First-principles data

Compound	Symmetry	System	Method	Remark	Result
tetragonal Si3Ge(112) [diamond structure (110)] on a rhombohedral BiFeO3(11-20) substrate	-	-	r2SCAN+rVV10 with HSE06 band edges	-	valence offset (film less substrate) 2.35 eV; conduction offset (film less substrate) -0.21 eV
W3Fe	R-3m	-	PBEsol	-	density of states within about 0.4 eV of the Fermi level 0.682 states/eV per atom; shear modulus (Hill average) 119.3 GPa; Young's modulus (Hill average) 314.2 GPa; elastic constant C11 461.5 GPa; elastic constant C12 212.7 GPa; elastic constant C13 186.7 GPa
BaCaCuAl	R3m	-	r2SCAN+rVV10	-	field gradient Vzz (Ba) -8.51 ×10²¹ V/m²; field gradient's asymmetry (Ba) 0.00; quadrupole coupling size (Ba) 48.5 MHz; highest NQR line (Ba) 24.3 MHz; field gradient Vzz (Cu) 3.82 ×10²¹ V/m²
NiPd4Zn5	P4/mmm	-	r²SCAN	-	width of hyperbolic range 0.00 eV; mean interband ε2 from 800 to 2500 nm 18
C12H18Dy2N2NiO20	P-1	-	r2SCAN+U+rVV10	-	shear modulus 8.9 GPa; Young's modulus 23.8 GPa; Poisson ratio 0.34; density 2.59 g/cm³; hydrostatic bulk modulus 19.8 GPa; universal anisotropy index 4.5
Y3ScO6	Cmc21	interstitial Y	DD-RSH-CAM	further charges may be stable	transition level above valence band (+3/+2) 5.00 eV; transition level below conduction band (+3/+2) 1.77 eV; transition level above valence band (+2/+1) 5.86 eV; transition level below conduction band (+2/+1) 0.92 eV
Ag12Zn3Ga	P4/mmm	neutral Ag on the Zn site (site 1 of 2), 32-atom simulation cell	HSE12s	-	density of states within about 0.4 eV of the Fermi level 0.234 states/eV per atom
NiGaSn	F-43m	-	r2SCAN, for the best-conducting or the mean polarisation	above a zero of ε1 at 1.72 eV that is too damped to count	energy of the lowest plasmon for the best-conducting or the mean polarisation 14.85 eV
Cs2Ag2PaTe4	C2/m	-	r2SCAN+rVV10	-	largest spin moment within a sphere 1.08 μB
HfZr2N4	Cmcm	-	HSE06	-	volume 12.0 Å³ per atom
LiCaSb	Pnma	(001) surface, ending in Li over Sb	r²SCAN	-	outer atoms move out from slab middle (Li) -0.05 Å
TaPtAl	I4mm	-	r²SCAN	-	electrons per atom (filled shells, Ta 5d) 4.1; band centre from the Fermi level (filled shells, Ta 5d) -2.69 eV; electrons per atom (filled shells, Pt 5d) 9.0; band centre from the Fermi level (filled shells, Pt 5d) -4.61 eV; electrons per atom (filled shells, Al 3p) 2.3; band centre from the Fermi level (filled shells, Al 3p) -4.61 eV
C14H16N2S6	P-1	P = 4 GPa	rSCAN	-	theoretical smallest direct gap 1.304 eV
MgBeTe2	Pmn21	at 300 K	r2SCAN+rVV10	-	median free path (heat carriers) 98 nm; median speed (heat carriers) 2.0 km/s; median lifetime (heat carriers) 50 ps
t-ZrO2	-	Cu interstitial defect	DD-RSH-CAM	further charges may be stable	transition level above valence band (+2/+1) 3.61 eV; transition level below conduction band (+2/+1) 3.05 eV; transition level above valence band (+1/-1) 5.81 eV; transition level below conduction band (+1/-1) 0.85 eV
a-In0.6Ta0.4O1.9/GaP gate stack	-	-	r2SCAN with hybrid band edges	a learned potential made the glass; this method failed its lab check	electron barrier -0.328 eV; hole barrier 2.48 eV